formula, space group, functional, result
InMgRbTe2, No. 67, r2SCAN, volumetric mass density 3.854 g/cm³; mean nearest-neighbour (NN) spacing 3.053 Å; a 6.109 Å; b lattice parameter 15.98 Å; c lattice constant 8.472 Å; ⟨d⟩ from the In site to its 2 NNs 3.054 Å
As2F12Mn, No. 122, r2SCAN+U and HSE06, C11 39.7 GPa; C12 8.6 GPa; C13 9.2 GPa; C33 44.7 GPa; C44 8.1 GPa; C66 0.8 GPa